DFT results

With r2SCAN+rVV10, we obtain for Sr3Th2PuAs6 (#12) an unsigned on-site spin magnetic moment (Pu, w/ SOC) of 4.19 μB.